DFT results

According to r2SCAN, Sr3Al2Sn3 in Cmcm has a unit-cell volume of 951.0 Å³, a number of formula units Z of 4 and a volume per atom of 29.72 Å³.